compound; symmetry; case; functional; remark; result
Pb in place of Ge or Si at the interface of Ge on Si(110); -; 1.59×10¹⁴ per cm²; r2SCAN; -; "energy relative to the main interface site (in place of Ge, in the second atomic layer of Ge) 0.00 eV; energy relative to the main interface site (in place of Ge, in the interior of Ge) 0.01 eV"
BiCaSr; P4/nmm, tetragonal; -; r2SCAN+rVV10; -; "unscreened plasma energy of free electrons 1.35 eV; least unscreened plasma energy over polarisations 1.14 eV; lowest plasmon 11.32 eV; interband onset 0.65 eV; sunlight absorbed by an opaque piece 66 %; daylight through a 10 nm film 48 %"
(010) CsF12H12N3Sn4 surface; P1, triclinic; -; r2SCAN; -; surface energy 0.14 J/m²
GaHf9In2; P4/mmm, tetragonal; -; r2SCAN; -; resistivity times mean free path along worst axis 17.8 ×10⁻¹⁶ Ω m²
BeCs4Sn2Te8Zn; Cc, monoclinic; -; r2SCAN+rVV10; -; magnetic moment 0.00 μB per atom
Al4AsPSb2; R3m, rhombohedral; -; CAM-B3LYP+SOC; -; "elastic constant C33 148.3 GPa; elastic constant C44 38.95 GPa; Poisson's ratio (Hill average) 0.237; Vickers hardness (empirical estimate) 6.638 GPa; longitudinal speed of sound in a polycrystal 5.834 km/s; transverse speed of sound in a polycrystal 3.423 km/s"
Fe2TaTe3; P21/m, monoclinic; -; r2SCAN+rVV10; -; "mean on site force constant (Fe) 137 N/m; mean on site force constant (Ta) 169 N/m; mean on site force constant (Te) 126 N/m"
Fe2O5Sr; Pbam, orthorhombic; -; r2SCAN+U; -; "largest atomic moment 3.33 μB; magnetisation 0.00 T; lead of parallel spins over the best other order -84 meV per magnetic atom"
Ca6MnN5; P63/mcm, hexagonal; -; r2SCAN; -; isochoric specific heat at 298 K 0.679 J/(g K)
BeCu3Te4; I-42m, tetragonal; -; r2SCAN+rVV10; -; "density 6.16 g/cm³; energy above competing phases 47 meV/atom; cohesive energy 3.41 eV/atom; states at Fermi level 0.51 per eV per atom"
BaMg2As2 (10-11) (P-3m1)/Te2SO7 (010) (Pmn21) heterointerface; -; -; r2SCAN+rVV10 with HSE06 band edges; -; "valence offset (film less substrate) 4.19 eV; conduction offset (film less substrate) 0.937 eV"
TbMg (110) (Pm-3m)/Lu2Si2O7 (110) (C2/m) interface; -; -; r2SCAN+rVV10; -; "shortest distance across 2.17 Å; interface dipole 0.726 eV"
BiSnSe; Cm; -; r2SCAN+rVV10; -; "mean Bader basin volume (Bi) 33.6 Å³; mean Bader basin volume (Sn) 26.2 Å³; mean Bader basin volume (Se) 30.9 Å³"
rock-salt CaS; -; Schottky pair of positive- and negative-ion vacancies; HSE06; not checked against measurements; formation energy (far apart and fully charged) 5.33 eV
AuBi2PtSr; P21/m, monoclinic; -; r2SCAN+rVV10; -; states at Fermi level with spin-orbit coupling 0.46 per eV per atom
Ba2F8Re; C2/m, monoclinic; -; r2SCAN; -; volume 18.2 Å³ per atom
CsNp2F8; C2/m; -; r2SCAN+U; -; "nearest neighbours (Np–F) 2.33 Å; nearest neighbours (Cs–F) 3.01 Å"
Se2Sr2Te; I4/mmm, tetragonal; -; M08-HX; -; calculated band gap 3.83 eV
OZn; -; (Li_Zn–H_i) defect complex; HSE06; "a level of Li_Zn(0) may be missing; Li_Zn probably holds its hole too weakly here"; "binding energy (positive if they attract) (Fermi level at the valence band's top) 1.02 eV; binding energy (positive if they attract) (between neutral defects) 3.55 eV"
La2ZnPdO6; P21/c; -; r2SCAN; -; "hole mass (at 12° from a) 2.6 m_e; hole mass (along b) 2.9 m_e; hole mass (at 12° from the normal to the ab plane) 5.1 m_e"
ClCs4I4Tl; I4, tetragonal; -1.6% uniaxial strain along [100]; HSE06; -; volume 54.0 Å³ per atom
MgNiRh2; I-4m2, tetragonal; -; r2SCAN; -; "colour CIELAB (L*) 86; colour CIELAB (a*) -1; colour CIELAB (b*) 1; colour CIELAB (C*) 1"
CHfNV; P-6m2, hexagonal; -; PET-MAD-S 1.6 (machine-learned potential); -; volume 10.3 Å³ per atom
Ba4GeBr3; P2/c; -; r2SCAN+rVV10; metallic, and in good metals electrons carry most of the heat; "bulk over shear modulus 1.95; longitudinal sound speed 3.05 km/s; transverse sound speed 1.68 km/s; mean sound speed 1.88 km/s; Debye temperature 167 K; minimum lattice thermal conductivity 0.32 W/(m K)"
HO4Rb3Se; P-43m, cubic; -; HSE06+BSE; -; "binding energy of the lowest direct exciton 1.375 eV; energy of the lowest bright exciton 3.421 eV; refractive index at 589 nm with excitons 1.717"
hexagonal perovskite Ba5O15Ta4; -; temperature: 300; Boltzmann equation in PET-MAD, on a structure that the potential relaxed and DFT didn't; -; "share of the lattice thermal conductivity that is tunnelling between modes at 300 K by the Boltzmann equation in a learned potential 12.48 %; share of the heat-carrying phonons' scattering that is by four-phonon collisions at 300 K by the Boltzmann equation in a learned potential 5.3 %; free path beyond which half of the heat is carried at 300 K by the Boltzmann equation in a learned potential 17.5 nm; lattice thermal conductivity along a at 300 K by the Boltzmann equation in a learned potential 4.25 W/(m K); lattice thermal conductivity along b at 300 K by the Boltzmann equation in a learned potential 4.25 W/(m K); lattice thermal conductivity along c at 300 K by the Boltzmann equation in a learned potential 2.31 W/(m K)"
NiV2Te5; Cmcm; -; r2SCAN+rVV10; -; states at the Fermi level 0.68 per eV per atom
AuCZr2; Cmcm, orthorhombic; -; r2SCAN; -; resistivity times mean free path along worst axis 23.9 ×10⁻¹⁶ Ω m²
GeMn2V; P4/mmm, tetragonal; -2.4% biaxial strain in the (100) plane; OFR2; -; volume 11.3 Å³ per atom
GeSb2Te4; Pbam, orthorhombic; point defect Sb_Ge[0], 28-atom cell; rev-vdW-DF2; -; calculated gap between filled and empty levels 0.000 eV
O4PtSr2; Pbca, orthorhombic; elements: metals; r2SCAN; -; energy of the cheapest swap of two unlike atoms 4.85 eV
In4IrSc5; P4/mmm, tetragonal; -; SCAN+rVV10; doubtful: it includes the strain energy of another functional's geometry; formation energy -0.74 eV per atom